{"formula": "PtCaSi", "sg": "P4/nmm", "xc": "MACE-MPA-0 (machine-learned potential)", "lowest zone-centre optic mode frequency (negative when imaginary) [1/cm]": 71.42}
{"formula": "Al4CuMg", "sg": "C2/m", "case": "constrained to the MgAgAl4 lattice", "xc": "DFT-r2SCAN", "remark": "without LO-TO splitting", "highest phonon wavenumber at q = 0 (without LO–TO splitting) [1/cm]": 319}
{"formula": "Sn4In2NiY2", "sg": "Cmmm", "xc": "DFT-r2SCAN", "average Y Bader charge [e]": 1.54, "average Ni Bader charge [e]": -0.54, "average In Bader charge [e]": 0.01, "average Sn Bader charge [e]": -0.64}
{"formula": "USbS4", "sg": "P2/m", "xc": "DFT-HSE06", "computed direct band gap [eV]": 1.72}
{"formula": "Ag2PdCl6", "sg": "Pnnm", "xc": "DFT-r2SCAN", "formation energy [eV/atom]": -0.63}
{"formula": "RuInTlH6", "sg": "P312", "xc": "DD-RSH-CAM", "computed min. direct gap [eV]": 2.791}
{"formula": "Ta4Nb5Pd", "sg": "P4/mmm", "xc": "DFT-r2SCAN", "CIELAB lightness L*": 82, "a* (CIELAB colour)": 1, "color parameter b*": 11, "metric chroma C*_ab": 11}
{"formula": "HfO2", "sg": "Pca21", "case": "diffusion of interstitial Mg, polar orthorhombic, q=+2", "xc": "DFT-r2SCAN", "E_m along [0 0 1] [eV]": 2.31, "upper-bound migration energy E_m parallel to the (0 1 0) plane [eV]": 2.90, "upper-bound estimate of the three-dimensional migration energy barrier [eV]": 3.49}